Simulation summary

MoCrMn4 intermetallic (No. 216)
functional: DFT (r2SCAN)
shortest Mn–Mn bond length: 2.44 Å
NN Cr–Mn separation: 2.87 Å
NN Mo–Mn separation: 2.87 Å

CaInO6I (No. 149)
functional: GAM
hole eff. mass (directional harmonic avg.): 4.351 m_0
Hill shear modulus: 42.95 GPa
Young's modulus (Voigt–Reuss–Hill average): 110.7 GPa
C11: 197.7 GPa
C12: 94.34 GPa

europium iridium germanide (Eu3Ir4Ge4) (No. 217), 193Ir Mössbauer resonance
functional: DFT (r2SCAN)
δ(Ir) relative to metallic Ir: -0.22 mm/s

Sn2SeS (No. 31)
functional: r2SCAN and r2SCAN+rVV10
electronic dielectric constant: 13.8
ionic contribution to the dielectric constant: 15.4
real part of the refractive index: 3.71
linear birefringence: 0.264
sub-bandgap reflectance: 0.331
αel: 20.0 Å³ per formula unit

cubic AlAs(110) with a hexagonal Zr5Al3C(10-10) overlayer
functional: r2SCAN+rVV10
minimum atom–atom distance between film and substrate: 2.52 Å
interface dipole Δ: 0.27 eV

rock salt tin telluride
functional: r2SCAN+rVV10
interband imaginary permittivity ε″ at 3 eV: 14
interband imaginary permittivity ε″ at 5 eV: 1.9

WSnS4 (Pmmn), sheet, 3 layers
functional: r2SCAN+rVV10
cleavage energy Ecl: 0.37 J m-2

SrBiMnFeO6 (No. 146)
functional: r2SCAN+U
average electron effective mass: 0.81 m_0

Nb6Cr intermetallic (No. 12), +0.5% uniaxial strain along [100]
functional: r2SCAN+rVV10
calculated E_gap: 0.00 eV

rubidium magnesium antimonide (RbMg4Sb3) (No. 123)
functional: vdW-DF2
lowest zone-centre optic mode frequency (negative when imaginary): 37.22 1/cm

Sr3Au2Zn4 intermetallic (No. 12)
functional: DFT (r2SCAN)
N_4d(EF) of Sr in states/(eV·Sr atom): 0.80
N_5d(EF) of Au in states/(eV·Au atom): 0.048
N_3d(EF) of Zn in states/(eV·Zn atom): 0.005

NaBaScSi2O7 (No. 11), valence-band holes
functional: HSE06+SOC
Seebeck coefficient (1e+18 cm⁻³ doping, 600 K): 759 μV K⁻¹
Seebeck coefficient (1e+19 cm⁻³ doping, 600 K): 561 μV K⁻¹
Seebeck coefficient (1e+20 cm⁻³ doping, 600 K): 363 μV K⁻¹
Seebeck coefficient (1e+21 cm⁻³ doping, 600 K): 170 μV K⁻¹

C24H42Br2N2S2Si2 (No. 2)
functional: r2SCAN+rVV10
number of electrons in occupied 2p states per C atom: 3.1
occupied C 2p band centre relative to the VBM: -4.42 eV
number of electrons in occupied 3p states per S atom: 3.7
occupied S 3p band centre relative to the VBM: -3.66 eV
number of electrons in occupied 4p states per Br atom: 5.0
occupied Br 4p band centre relative to the VBM: -2.74 eV

Al2B2P3As (No. 156)
functional: BEEF-vdW
lowest zone-centre optic mode frequency (negative when imaginary): 64.33 1/cm

lutetium nickel silicide (LuNi2Si2) (No. 139)
functional: HSE03+SOC
density of states N(E) averaged over approximately EF ± 0.2 eV: 0.435 states/eV per atom

Be3SiP2S2 (P-4m2)
functional: r2SCANh
calculated direct gap Eg^dir: 2.37 eV
mass per unit volume: 2.42 g/cm^3
formation energy with respect to competing phases: 22 meV atom⁻¹